Computed values

According to r²SCAN+rVV10, a MoSi2 (110) contact to single-layer ZrSe3 (remark: the sheet didn't stay whole) has a work of adhesion W_adh for rigid separation of 1.49 J/m^2, an interfacial separation d_int of 2.66 Å, a work function Φ of the contact of 4.19 eV and a vacuum level shift on adding the 2D layer of 0.792 eV. According to r²SCAN+rVV10, a Sn (101) contact to single-layer WSSe (S side down) has a work of adhesion W_adh for rigid separation of 0.359 J/m^2, an interfacial separation d_int of 3.064 Å, a work function Φ of the contact of 4.392 eV and a vacuum level shift on adding the 2D layer of -0.488 eV. According to r²SCAN+rVV10, a Mg (10-10) contact to single-layer phosphorene has a work of adhesion W_adh for rigid separation of 0.766 J/m^2, an interfacial separation d_int of 2.47 Å, a work function Φ of the contact of 3.76 eV and a vacuum level shift on adding the 2D layer of 0.683 eV. According to r²SCAN+rVV10, an AuAl2 (111) contact to single-layer MoTe2 has a work of adhesion W_adh for rigid separation of 0.628 J/m^2, an interfacial separation d_int of 2.77 Å and a work function Φ of the contact of 4.458 eV. At the r²SCAN+rVV10 level, a VSe2 contact to single-layer MoSSe (Se side down) shows a work of adhesion W_adh for rigid separation of 0.320 J/m^2, an interfacial separation d_int of 3.40 Å, a work function Φ of the contact of 5.22 eV and a vacuum level shift on adding the 2D layer of 0.586 eV. According to r²SCAN+rVV10, a TaS2 contact to single-layer HfSe2 has a work of adhesion W_adh for rigid separation of 0.267 J/m^2, an interfacial separation d_int of 3.33 Å, a work function Φ of the contact of 6.12 eV and a vacuum level shift on adding the 2D layer of -0.245 eV. At the r²SCAN+rVV10 level, a TaSe2 contact to single-layer GeS shows a work of adhesion W_adh for rigid separation of 0.313 J/m^2, an interfacial separation d_int of 3.22 Å, a work function Φ of the contact of 5.59 eV and a vacuum level shift on adding the 2D layer of -0.271 eV. At the r²SCAN+rVV10 level, monolayer α-In2Se3 (octahedral In down) on Ti2CCl2 shows a work of adhesion W_adh for rigid separation of 0.244 J/m^2, an interfacial separation d_int of 3.43 Å, a work function Φ of the contact of 4.64 eV and a vacuum level shift on adding the 2D layer of -0.676 eV. At the r²SCAN+rVV10 level, a Tl (0001) contact to single-layer GeS shows a work of adhesion W_adh for rigid separation of 0.480 J/m^2, an interfacial separation d_int of 3.02 Å, a work function Φ of the contact of 3.62 eV and a vacuum level shift on adding the 2D layer of 0.323 eV. According to r²SCAN+rVV10, a W (110) contact to single-layer MoS2 (remark: the sheet didn't stay whole) has a work of adhesion W_adh for rigid separation of 1.924 J/m^2, an interfacial separation d_int of 2.216 Å, a work function Φ of the contact of 4.898 eV and a vacuum level shift on adding the 2D layer of 0.047 eV. At the r²SCAN+rVV10 level, a Tl (0001) contact to single-layer arsenene shows a work of adhesion W_adh for rigid separation of 0.487 J/m^2, an interfacial separation d_int of 2.89 Å, a work function Φ of the contact of 3.67 eV and a vacuum level shift on adding the 2D layer of 0.486 eV. At the r²SCAN+rVV10 level, monolayer InSe on RuAl(110) (remark: the sheet didn't stay whole) shows a work of adhesion W_adh for rigid separation of 2.24 J/m^2, an interfacial separation d_int of 2.23 Å, a work function Φ of the contact of 4.83 eV and a vacuum level shift on adding the 2D layer of 0.333 eV. According to r²SCAN+rVV10, a TaSe2 contact to single-layer phosphorene has a work of adhesion W_adh for rigid separation of 0.307 J/m^2, an interfacial separation d_int of 3.41 Å, a work function Φ of the contact of 5.60 eV and a vacuum level shift on adding the 2D layer of -0.357 eV. According to r²SCAN+rVV10, a TiN (110) contact to single-layer ZrNCl (remark: the sheet didn't stay whole) has a work of adhesion W_adh for rigid separation of 1.299 J/m^2, an interfacial separation d_int of 2.375 Å, a work function Φ of the contact of 3.115 eV and a vacuum level shift on adding the 2D layer of 1.431 eV. According to r²SCAN+rVV10, a NbSe2 contact to single-layer MoS2 has a work of adhesion W_adh for rigid separation of 0.306 J/m^2, an interfacial separation d_int of 3.35 Å, a work function Φ of the contact of 5.79 eV and a vacuum level shift on adding the 2D layer of -0.157 eV. According to r²SCAN+rVV10, an Al (111) contact to single-layer PtS2 has a work of adhesion W_adh for rigid separation of 0.700 J/m^2, an interfacial separation d_int of 2.433 Å, a work function Φ of the contact of 4.079 eV and a vacuum level shift on adding the 2D layer of 1.053 eV.